Calculated properties

Formula & Space group & System & Theory & Lowest optical phonon at the zone centre (negative if imaginary) [cm⁻¹] \\
\hline
MgRh$_5$ & R32 & under an applied pressure of 6 GPa & r2SCAN meta-GGA & 115.3 \\
NPtScTi$_2$ & I4/mcm & - & SevenNet-0 (machine-learned potential) & 39.71 \\